DFT results

[r2SCAN+rVV10] AuLaSb in P63/mmc: heat capacity per unit mass at 300 K = 0.164 kJ/(kg K)
[r2SCAN+SOC] C14H16N2OPd in P-1: hole-band spin splitting = 0.00 meV, valence-band spin-splitting coefficient α = 0.00 eV Å, spin splitting of the conduction band = 0.00 meV, spin-splitting strength α in the conduction band = 0.00 eV Å
[r2SCAN+rVV10] fcc Al(111)/rock-salt CdO(100) junction (remark: this method failed a lab check: work of separation): work of separation = 1.63 J m⁻²
[r2SCAN+rVV10] P6/mmm SrPd5(10-10) on R-3m KHoS2(10-14): shortest interatomic distance across the interface = 2.27 Å, interface dipole potential step ΔV = 1.55 eV